Task: estimate the DFT-r2SCAN result for monoclinic Ag$_4$Al$_3$ [C2/m].
Answer: colour CIELAB (L*) 88, colour CIELAB (a*) 1, colour CIELAB (b*) 2 and colour CIELAB (C*) 2